DFT-LDA run on KBrI6 [R-3m] (remark: doubtful: it relaxed to a cell whose proportions differ from the given one's by over 8%) finished: formation energy per atom = -0.8 eV per atom